Computed values

We ran r2SCAN+rVV10 on Rb2 S7 Sr1 U2 in I4/mmm, tetragonal and found that its minimum uranium–sulfur bond distance d_min is 2.45 Å, its minimum rubidium–sulfur bond distance d_min is 3.32 Å and its minimum strontium–sulfur bond distance d_min is 3.44 Å.
When Tl3ErTm2Te6 in C2/m is calculated with r2SCAN+rVV10, the V/N is 33.3 A^3/atom.
When C4 Nb1 Ta1 Ti2 in P2/m, monoclinic is calculated with r2SCAN (remark: metallic, and in good metals electrons carry most of the heat), the electronic thermal conductivity κe at 300 K estimated using the Wiedemann-Franz law is 41 W/(m·K), the ratio of bulk to shear moduli (K/G) is 1.35, the longitudinal speed of sound is 8.46 km/s, the shear wave velocity is 5.16 km/s, the average sound speed v_avg is 5.70 km/s, the characteristic Debye temperature Θ is 771 K and the minimum lattice thermal conductivity κ_min is 2.2 W/(m·K).
We ran r2SCAN on SrIrIn4 in Pmma and found that its intermediate-to-maximum principal plasma frequency ratio is 0.73, its α_sol (flat surface) is 43 %, its luminous transmittance in daylight (10 nm film) is 15 %, its LSPR quality factor −ε′/ε″ (λ = 300 nm) is 0.375, its reflectivity at 300 nm is 50 % and its absolute reflectance anisotropy between polarizations at 300 nm is 10 points.